According to SevenNet-l3i5 (machine-learned potential), Na3Ag2F5 in I4/mmm has a cell volume V (20 atoms) of 286.6 Å³.
According to r2SCAN, Al3MoTm2 in R-3m has a unit cell volume (hexagonal axes) of 349.7 Å³ and a number of atoms in the cell of 18.
According to PBEsol, PbLi4P2 in R-3m has a unit-cell volume (hexagonal axes) of 393.2 Å³, a number of formula units Z of 3 and a volume per atom of 18.72 Å³.
At the HSE06 level, Co2KP2 in I4/mmm shows a unit cell volume of 172.7 Å³ and a number of formula units Z of 2.